{"formula": "intermetallic Co2Ni", "sg": "Cmcm", "case": "(1 0 0) surface plane, outermost layer a half layer of Ni, subsurface Co", "xc": "DFT-r2SCAN", "site-projected magnetic moment of the outermost Ni atoms [μ_B]": 0.84, "site-projected magnetic moment of the outermost Co atoms [μ_B]": 2.04}
{"formula": "CdAlSbS", "sg": "R3m", "xc": "r2SCAN and r2SCAN+rVV10", "static dielectric constant": 10.6}
{"formula": "amorphous Ta2O5-Bi2O3-GeO2 (molar ratio 46:31:23)", "xc": "r2SCAN+rVV10", "remark": "a learned potential made the glass; this method failed its lab check; its conductivities tend to be low", "kAF (T = 100 K) [W m-1 K-1]": 0.309, "kAF (T = 150 K) [W m-1 K-1]": 0.412, "kAF (T = 200 K) [W m-1 K-1]": 0.487, "kAF (T = 250 K) [W m-1 K-1]": 0.542, "kAF (T = 400 K) [W m-1 K-1]": 0.635, "kAF (T = 500 K) [W m-1 K-1]": 0.665}
{"formula": "Cd2Be2S3Se", "sg": "Pmm2", "xc": "DFT-PBEsol", "lowest Γ-point phonon frequency excluding acoustic modes (imaginary reported as negative) [cm⁻¹]": 49.04, "ε∞ (isotropic average)": 6.249, "directionally averaged long-wavelength refractive index": 2.500}
{"formula": "witherite (BaCO3)", "sg": "Pnma", "lab value": "formation enthalpy -1219 kJ/mol (witherite, 298 K)", "xc": "MACE-MPA-0 (a learned potential that was trained on PBE), at its own relaxed structure and not DFT's", "formation enthalpy [eV/atom]": -2.21}
{"formula": "Sc2Hf14Ga5C10Br", "sg": "P-6m2", "xc": "DFT-r2SCAN", "G-modulus [GPa]": 115, "modulus of elasticity in tension [GPa]": 277}
{"formula": "Pd8In2Te (palladium indium telluride)", "sg": "P4/mmm", "xc": "the bands' velocities (r2SCAN, with PBEsol's spin-orbit correction)", "r2SCAN plasma energy including any spin-orbit correction [eV]": 3.04}
{"formula": "CsBrF2", "sg": "R-3m", "xc": "DFT-r2SCAN", "electron band mass [mₑ]": 1.40}